Simulation summary

1. orthorhombic PrPtSn in Pnma, No. 62: r2SCAN formation energy -1.1 eV/atom